Simulation summary

We ran PBEsol on Hf4Co2CuRh in P4/mmm, #123 and found that its conventional cell volume (8 atoms) is 126.5 Å³.

When Lu3Sc5Te in P-62m is calculated with r2SCAN, the conventional cell volume is 233.2 Å³ and the number of atoms in the cell is 9.

When RbBa2TaO5 in Immm, #71 is calculated with MACE-MPA-0+D3(BJ) (machine-learned potential), the cell volume V is 327.7 Å³ and the number of atoms in the cell is 18.

When IrPdGe in P4/nmm is calculated with r2SCAN, the volume of the unit cell is 94.77 Å³, the number of formula units Z is 2 and the volume per atom is 15.79 Å³.

When SrFeCmO4 in I4mm, #107 is calculated with r2SCAN+U, the volume of the conventional unit cell (14 atoms) is 184.5 Å³.

We ran r2SCAN+rVV10 on Sb8Se9S3 in P-1 and found that its volume of the unit cell (40 atoms) is 1087 Å³.

When Zr4Ag3 in I4/mmm, #139 is calculated with PBEsol, the volume of the unit cell is 279.3 Å³ and the number of formula units Z is 2.

We ran PW91 on NaCl-type SnSb and found that its conventional cell volume is 235.5 Å³ and its number of formula units Z is 4.

We ran r2SCAN on Hf2Zr2NbC4N in C2/m, #12 and found that its unit cell volume (20 atoms) is 245.0 Å³.

We ran PBEsol on ZrC12 in Fm-3m, #225 and found that its unit cell volume (Z = 4) is 362.9 Å³ and its volume per atom is 6.978 Å³.

When Y3LuC3 in Cc, #9 is calculated with r2SCAN, the conventional cell volume is 476.5 Å³, the number of atoms in the cell is 28 and the volume per atom is 17.02 Å³.

We ran BLYP on PbGe in P3m1, #156 and found that its cell volume V is 207.7 Å³, its number of atoms in the cell is 6 and its volume per atom is 34.62 Å³.

We ran mBEEF on Zr2Se in P-3m1 and found that its unit cell volume is 65.37 Å³, its number of formula units Z is 1 and its volume per atom is 21.79 Å³.

When CuSn4As3 in P-6m2, #187 is calculated with PET-OMAD-S (machine-learned potential), the unit cell volume is 182.1 Å³ and the number of atoms in the cell is 8.

When Ge2SbTe2Se in Pm, #6 is calculated with r2SCAN+rVV10, the conventional cell volume is 344.1 Å³ and the number of formula units Z is 2.

We ran r2SCAN+rVV10 on InP5 in Pmc21 and found that its cell volume V (24 atoms) is 510.2 Å³.

We ran PET-OMat-S (machine-learned potential) on Ag2Cu3Cl4Br in R3m and found that its unit cell volume (hexagonal axes, 30 atoms) is 685.3 Å³.

We ran PBE on Gd6CoTe2 in P-62m, #189 and found that its unit cell volume (Z = 1) is 246.5 Å³ and its volume per atom is 27.39 Å³.

We ran PBEsol+D3(BJ) on Cu2AsCl in P3m1, #156 and found that its unit-cell volume is 62.65 Å³, its number of atoms in the cell is 4 and its volume per atom is 15.66 Å³.

When C8H8Cl2CuNO2 in P-1, #2 is calculated with r2SCAN+rVV10, the volume of the conventional unit cell is 474.3 Å³ and the number of atoms in the cell is 44.

When KCaF3 in Pm-3m, #221 is calculated with vdW-DF-cx, the cell volume is 87.20 Å³ and the number of atoms in the cell is 5.

We ran r2SCAN+rVV10 on NaCaGaN2 in Ima2, #46 and found that its conventional cell volume is 277.6 Å³ and its number of atoms in the cell is 20.

When GdPd2Ga3 in P6/mmm is calculated with SevenNet-l3i5 (machine-learned potential), the unit cell volume (6 atoms) is 108.1 Å³.

We ran HSE06 on KLi2LaI6 in R3, #146 and found that its cell volume (hexagonal axes) is 1188 Å³ and its number of formula units Z is 3.